DFT results

PET-OMAD-S (machine-learned potential) gives tetragonal GeMoSiZr in P4/mmm, tetragonal a volume of the unit cell (8 atoms) of 128.4 Å³.
PBEsol predicts that orthorhombic B₃In₃PSb₅ in Pmm2, orthorhombic has a unit cell volume (12 atoms) of 248.7 Å³.
r2SCAN+D3(BJ) gives monoclinic S₄Se₄Sn₃Zr in P2/m, monoclinic a unit-cell volume (12 atoms) of 295.3 Å³.
PET-OMat-S (machine-learned potential) predicts that tetragonal Co₂Sb in P4/nmm, tetragonal has a volume of the conventional unit cell (6 atoms) of 87.90 Å³ and a volume per atom of 14.65 Å³.
PBEsol gives tetragonal BeGeLi₂Se₄ in I4̄, tetragonal a unit cell volume (16 atoms) of 340.1 Å³ and a volume per atom of 21.26 Å³.
HSE06 predicts that monoclinic HTi₂ in C2/m, monoclinic has a volume of the conventional unit cell (Z = 2) of 70.61 Å³.
PET-OMAD-S (machine-learned potential) gives tetragonal Cd₂HfZn₃ in P4/mmm, tetragonal a unit cell volume (6 atoms) of 104.0 Å³.
r²SCAN gives monoclinic Ag₂BiCu₄O₈ in P2/m, monoclinic a conventional cell volume (15 atoms) of 192.9 Å³.